MgSe [R3m], hole transport by HSE06 + spin-orbit coupling -> highest power factor normalised by the relaxation time at 300 K 8.4 ×10¹⁰ W/(m K² s), highest power factor normalised by the relaxation time at 600 K 20 ×10¹⁰ W/(m K² s), highest power factor normalised by the relaxation time at 900 K 34 ×10¹⁰ W/(m K² s)
SrTeS3 [Pnma] by r²SCAN+rVV10 -> me*[010] 0.43 m0, effective mass of electrons along the crystallographic c axis 0.92 m0, a-axis electron effective mass 3.0 m0
RbInI2 [R-3m] by r²SCAN+rVV10 -> E_above_hull 46 meV per atom, cohesive energy per atom 2.67 eV atom⁻¹, crystal density 4.18 g/cc, ΔHf (incl. SOC) -1.054 eV atom⁻¹
SrSnSi [C2/m] by DFT-r2SCAN -> product of resistivity and electron mean free path along the least favourable axis 141 ×10⁻¹⁶ Ω m²